First-principles data

Formula & Symmetry & System & Functional & Result \\
\hline
CrFeNi2 & I4/mmm & - & DFT (r2SCAN) & distance to the convex hull 90 meV atom⁻¹; cohesive energy (E_coh) 4.37 eV per atom; total density of states (TDOS) at E_F 0.42 per eV per atom; Sommerfeld constant without mass enhancement 3.92 mJ/(mol K²); density ρ 8.19 g/cc \\
monoclinic BaAgMnSe3 & P21/m & - & DFT (r2SCAN) & distance to the convex hull 75 meV atom⁻¹; cohesive energy (E_coh) 3.72 eV per atom; total density of states (TDOS) at E_F 0.25 per eV per atom; Sommerfeld constant without mass enhancement 3.54 mJ/(mol K²); density ρ 5.97 g/cc \\
rhombohedral Li2ZrTeO6 & R3 & - & DFT (r2SCAN) & S_vib at 50 K 6 J/(mol K); S_vib at 100 K 31 J/(mol K); S_vib at 200 K 101 J/(mol K); S_vib at 298 K 166 J/(mol K); S_vib at 600 K 313 J/(mol K); S_vib at 1000 K 433 J/(mol K) \\
orthorhombic TiRu6Ga5 & Cmmm & - & r2SCAN, harmonic & S_vib(298 K, r2SCAN) 366 J/(mol K); maximum Γ-point phonon frequency ω_max (r²SCAN, no non-analytic term correction) 257 cm^-1; r2SCAN imaginary soft-mode frequency (most negative value, 0 if none) 0 cm^-1; lowest zone-center optical phonon frequency from r2SCAN (imaginary modes shown as negative) 91 cm^-1; average phonon frequency (r2SCAN) 181 cm^-1; ZPVE (r²SCAN) 33.7 meV atom⁻¹ \\
orthorhombic FeRhPt14 & Amm2 & - & DFT (r2SCAN) & distance to the convex hull 48 meV atom⁻¹; cohesive energy (E_coh) 5.65 eV per atom; total density of states (TDOS) at E_F 1.22 per eV per atom; Sommerfeld constant without mass enhancement 46.1 mJ/(mol K²); density ρ 19.82 g/cc; ΔE_f with SOC -0.048 eV per atom \\
orthorhombic Tb11Au4In9 & Cmmm & - & ab initio molecular dynamics (r2SCAN, at a learned potential's melting point) & ΔH_fus (AIMD) 456 kJ/mol; solid-to-liquid volumetric change at the melting point 6.0 %; volume per atom of the crystalline phase at the predicted melting temperature (DFT-MD) 26.65 Å³/atom; density ρ in the molten state at the predicted melting temperature (ab initio MD) 8.74 g/cc; mean self-diffusion coefficient D of the liquid at the calculated melting temperature from ab initio molecular dynamics 0.4 10⁻⁵ cm²/s; liquid-phase Fermi-level DOS from first-principles molecular dynamics at the computed melting point 0.71 per eV and atom \\
MgZrO3 & R3c & - & DFT (PBEsol) & lowest q = 0 optical phonon frequency ν_opt (minus sign if imaginary) 195.0 cm^-1; mean linear thermal expansivity at 300 K 7.739 ppm/°C; Grüneisen γ(300 K) 1.305; constant-pressure heat capacity (Cp) at 300 K 96.45 J/(mol K); entropy (298.15 K) 84.30 J/(mol K) \\
NbV2O7 & Pa-3 & - & DFT (r2SCAN) & distance to the convex hull 34 meV atom⁻¹; cohesive energy (E_coh) 6.23 eV per atom; total density of states (TDOS) at E_F 0.36 per eV per atom; Sommerfeld constant without mass enhancement 8.6 mJ/(mol K²); density ρ 3.05 g/cc \\
cubic TiVWMn & F-43m & (1 1 0) slab, d_slab = 4.2 Å & PBEsol+DMFT & linear specific heat coefficient γ 15.316 mJ/(mol K²) \\
Ti5Ru6As & - & (001) slab, film thickness ~13 Å, plane indexed on the ordered lattice, Hf replacing the outermost Ti atoms & PBEsol+DMFT & linear specific heat coefficient γ 19.50 mJ/(mol K²) \\
orthorhombic EuNiSi2 & Cmcm & - & DFT (r2SCAN) & distance to the convex hull 0.0 meV atom⁻¹; cohesive energy (E_coh) 4.74 eV per atom; total density of states (TDOS) at E_F 0.58 per eV per atom; Sommerfeld constant without mass enhancement 5.44 mJ/(mol K²); density ρ 6.47 g/cc \\
rhombohedral Ti2V3Cr & R-3m & - & DFT (r2SCAN) & distance to the convex hull 83 meV atom⁻¹; cohesive energy (E_coh) 4.41 eV per atom; total density of states (TDOS) at E_F 1.52 per eV per atom; Sommerfeld constant without mass enhancement 21.48 mJ/(mol K²); density ρ 5.66 g/cc \\
cubic PuNi4Cd & F-43m & - & DFT (r2SCAN) & distance to the convex hull 0.0 meV atom⁻¹; cohesive energy (E_coh) 4.04 eV per atom; total density of states (TDOS) at E_F 0.89 per eV per atom; Sommerfeld constant without mass enhancement 12.54 mJ/(mol K²); density ρ 11.45 g/cc; ΔE_f with SOC -0.252 eV per atom \\
orthorhombic LaPtGa2Al & Imm2 & - & DFT (r2SCAN) & distance to the convex hull 20 meV atom⁻¹; cohesive energy (E_coh) 4.72 eV per atom; total density of states (TDOS) at E_F 0.46 per eV per atom; Sommerfeld constant without mass enhancement 5.35 mJ/(mol K²); density ρ 8.29 g/cc; ΔE_f with SOC -0.941 eV per atom \\
orthorhombic BaSrMgTe3 & Pnma & - & r2SCAN+rVV10 & S_vib at 50 K 51.0 J/(mol K); S_vib at 100 K 120.6 J/(mol K); S_vib at 200 K 211.8 J/(mol K); S_vib at 298 K 268.8 J/(mol K); S_vib at 600 K 371.4 J/(mol K); S_vib at 1000 K 447.6 J/(mol K) \\
scheelite-type EuMoO4 & - & - & DFT (r2SCAN) & heat capacity at 50 K and constant volume 27.0 J/(mol K); heat capacity at 100 K and constant volume 61.2 J/(mol K); heat capacity at 200 K and constant volume 98.4 J/(mol K); heat capacity at 298 K and constant volume 117.0 J/(mol K); heat capacity at 600 K and constant volume 138.6 J/(mol K); heat capacity at 1000 K and constant volume 145.2 J/(mol K) \\
monoclinic Sc2Ru2Si2C & C2/m & - & DFT (r2SCAN) & distance to the convex hull 71 meV atom⁻¹; cohesive energy (E_coh) 6.13 eV per atom; total density of states (TDOS) at E_F 0.50 per eV per atom; Sommerfeld constant without mass enhancement 8.26 mJ/(mol K²); density ρ 5.63 g/cc \\
Sr2Rh4GaSb3 & P-4m2 & - & DFT (r2SCAN) & distance to the convex hull 17 meV atom⁻¹; cohesive energy (E_coh) 4.37 eV per atom; total density of states (TDOS) at E_F 0.67 per eV per atom; Sommerfeld constant without mass enhancement 15.9 mJ/(mol K²); density ρ 8.00 g/cc; ΔE_f with SOC -0.779 eV per atom \\
Hf3Nb3CoSb2 & P-62m & - & PBEsol+DMFT & linear specific heat coefficient γ 10.809 mJ/(mol K²) \\
tetragonal TiCo4Zn3 & I4/mmm & - & DFT (r2SCAN) & cohesive energy (E_coh) 3.59 eV per atom; total density of states (TDOS) at E_F 0.49 per eV per atom; Sommerfeld constant without mass enhancement 9.28 mJ/(mol K²); density ρ 8.23 g/cc \\
monoclinic NiTa2S6 & C2/m & 2D form, layer count 2 & PBEsol+DMFT & linear specific heat coefficient γ 3.681 mJ/(mol K²) \\
HgPtBr5 & C2/c & - & r2SCAN+rVV10 & distance to the convex hull 24 meV atom⁻¹; cohesive energy (E_coh) 2.43 eV per atom; total density of states (TDOS) at E_F 0.06 per eV per atom; Sommerfeld constant without mass enhancement 1.05 mJ/(mol K²); density ρ 6.70 g/cc; ΔE_f with SOC -0.384 eV per atom \\
hexagonal C6H6N9Na3O3 & P-62c & - & r2SCAN+rVV10 & heat capacity at 50 K and constant volume 68 J/(mol K); heat capacity at 100 K and constant volume 170 J/(mol K); heat capacity at 200 K and constant volume 292 J/(mol K); heat capacity at 298 K and constant volume 364 J/(mol K); heat capacity at 600 K and constant volume 494 J/(mol K); heat capacity at 1000 K and constant volume 570 J/(mol K) \\
trigonal TlCuOsBr6 & P312 & - & r2SCAN+rVV10 & distance to the convex hull 98 meV atom⁻¹; cohesive energy (E_coh) 3.04 eV per atom; total density of states (TDOS) at E_F 0.35 per eV per atom; Sommerfeld constant without mass enhancement 7.47 mJ/(mol K²); density ρ 5.82 g/cc; ΔE_f with SOC -0.360 eV per atom \\